[r²SCAN+SOC] barium vanadium selenide Ba3V2Se8 (space group R-3m), holes (remark: The undoped crystal's own electrons and holes change the coefficient by 10 μV/K or more up to 10¹⁸ per cm³ at 900 K, and the second set's often at heavier doping and lower temperature too. Those values hang on the gap, and on giving electrons and holes the same relaxation time. r2SCAN usually makes a gap too narrow. HSE06 gives these bands a gap of 1.50 eV): (S²σ/τ)_max at room temperature subject to abs(S) ≥ 100 μV/K = 6.0 ×10¹⁰ W/(m K² s), (S²σ/τ)_max at T = 600 K subject to abs(S) ≥ 100 μV/K = 19 ×10¹⁰ W/(m K² s)
[r²SCAN+rVV10] Sc-Al-Bi compound ScAl4Bi4 (space group P21/m): magnetic moment per atom = 0.00 μB per atom
[DFT-HSE06] hexagonal gallium nitride, defect pair of manganese substituting for gallium and magnesium substituting for gallium (remark: shallow levels aren't counted): maximum stable charge = 1 e, most negative thermodynamically stable charge state = -2 e
[DFT-r2SCAN] La-Zr-Pd compound La3ZrPd12 (space group P4/mmm): volume per atom = 17.9 A^3/atom
[r²SCAN with HSE06 band edges] monoclinic rubidium tantalate (space group C2/m), oxygen self-interstitial: zero-phonon line for hole capture in charge state -2 = 2.66 eV
[DFT-r2SCAN] Sr3Cu2Fe2O5Se2 (space group I4/mmm): n(Cu 3d) per atom summed over filled states = 9.8, normalized first moment of the occupied Cu 3d projected density of states about the VBM = -2.10 eV, n(Fe 3d) per atom summed over filled states = 5.9, normalized first moment of the occupied Fe 3d projected density of states about the VBM = -5.26 eV, n(O 2p) per atom summed over filled states = 5.2, normalized first moment of the occupied O 2p projected density of states about the VBM = -4.20 eV
[r²SCAN+U] nickel hafnium fluoride NiHfF6 (space group R-3): high-frequency edge of the phonon DOS = 655 cm-1, average phonon wavenumber = 276 cm-1, first-moment Debye temperature = 530 K, maximum phonon gap width Δω_max = 129 cm-1, ZPE = 51.4 meV atom⁻¹, specific heat capacity at constant volume cV (T = 298 K) = 0.477 J/(g K)
[PET-OMAD-S (machine-learned potential)] magnesium cadmium sulfide MgCdS2 (space group P3m1), +2% biaxial strain in the (10-10) plane, other dimensions held: strain-induced change in total energy = 7.176 meV atom⁻¹, mean in-plane normal stress in the tension-positive convention = 2.345 GPa
[DD-RSH-CAM] Hf3ZrO8 (space group P-1), interstitial Hf: charge-state transition level (0/+) referenced to the VBM = 5.48 eV, charge-state transition level (0/+) under the CBM = 1.10 eV, charge-state transition level (-/0) referenced to the VBM = 5.71 eV, charge-state transition level (-/0) under the CBM = 0.87 eV, charge-state transition level (2-/-) referenced to the VBM = 5.94 eV, charge-state transition level (2-/-) under the CBM = 0.64 eV
[r²SCAN+U] barium uranium niobium oxide Ba2UNbO6 (space group C2/m): n(Ba 5p) per atom summed over filled states = 5.9, barycentre of the filled part of the Ba 5p band referenced to the Fermi energy = -14.58 eV, n(U 6d) per atom summed over filled states = 1.6, barycentre of the filled part of the U 6d band referenced to the Fermi energy = -6.12 eV, n(U 5f) per atom summed over filled states = 2.8, barycentre of the filled part of the U 5f band referenced to the Fermi energy = -2.29 eV
[DFT-r2SCAN] barium calcium palladium oxide Ba2CaPd3O6 (space group Fmmm): effective mass of holes in the a direction = 2.2 m₀, mh* (∥ c) = 4.8 m₀, effective hole mass parallel to b = 13 m₀
[HSE06+D3] Li2TiGeO5 (space group P4/nmm): E_form = -2.47 eV atom⁻¹